Computed values

Crystal  Symmetry  Case  Method  Remark  Result
Sr4ZnGa intermetallic  P4/mmm, No. 123  -  r2SCAN+rVV10  -  worst-axis ρ0λ 51.3 ×10⁻¹⁶ Ω m²; spin polarization P of the electric current 3 %
crystalline NbAlC2/a-Al2O3, interfacial oxygen 4.5 nm⁻²  -  -  r2SCAN  a learned potential made the glass  Φm,vac (separated metal slab) 5.009 eV
Cr5Te6Se2  C2/m  -  r2SCAN  -  elastic stiffness C46 -3.4 GPa
Tl4WF6 (thallium tungsten fluoride)  P4/mnc, No. 128  -  r2SCAN+U  -  tungsten site moment 1.49 Bohr magnetons
CrRh6Al intermetallic  P4/mmm, No. 123  -  r2SCAN  -  Drude plasma frequency 4.47 eV; root mean square (RMS) electron velocity on the Fermi surface 3.60 ×10⁵ m/s; electrical resistivity times electron MFP 10.1 ×10⁻¹⁶ Ω m²; minimum plasma energy ħω_p 3.70 eV; Drude plasma energy (maximum over directions) 4.81 eV; ρλ along the most favorable axis 9.16 ×10⁻¹⁶ Ω m²
CuTiTeO5  Pmma, No. 51  -  r2SCAN+rVV10  -  calculated density 5.67 g/cm3; decomposition energy (negative if stable) 123 meV/atom; cohesive energy 5.00 eV/atom
Li3CoMn2O6 (lithium cobalt manganese oxide)  C2, No. 5  -  r2SCAN+U  -  mean atomic spin moment of cobalt including its induced spin density 3 Bohr magnetons
BaSiF6  Fm-3m  (001) surface, 12.8 Å film  HSE06  -  surface electron affinity χ 1.4 eV
YHfZr2N4 (yttrium hafnium zirconium nitride)  R3m, No. 160  -  r2SCAN  -  interband imaginary permittivity ε″ at 3 eV 0.89; interband imaginary permittivity ε″ at 5 eV 4.1
lecontite (NH4NaSO4·2H2O)  -  -  r2SCAN+rVV10  -  ΔEf -1.2 eV/atom
AgCd7Ga27Al5N32  P3m1  (0001) surface  r2SCAN  -  surface formation energy 0.5 J/m^2
Ba6NiAg  P-31c  -  PBEsol  without LO-TO splitting  highest optical phonon frequency at Γ 106 1/cm
ordered Ba0.5Sr0.5ZrO3  Imm2, No. 44  -  HSE12  -  calculated minimum direct band gap 5.587 eV
SnZnSe2  Pmmn  neutral H interstitial, 32-atom cell, from the pure elements  vdW-DF-C09  doubtful: it includes the strain energy of another functional's geometry  defect formation enthalpy ΔHf 1.3 eV
film of trigonal TiTe2 (0001) on half-Heusler YPtSb (110)  -  -  r2SCAN+rVV10  this method failed a lab check: work of separation  work of interfacial separation 0.916 J/m^2
RhPt3Ge4 (rhodium platinum germanide)  Pm, No. 6  -  r2SCAN  -  avg. Im ε_inter for λ from 800 to 2500 nm 17